Simulation summary

With r2SCAN+rVV10, we obtain for tetragonal ZrO2 (001)/tetragonal BiOF (001) an ideal work of separation of 1.21 J/m², a smallest cross-interface atomic separation of 2.28 Å and an interface dipole potential step ΔV of 0.931 eV.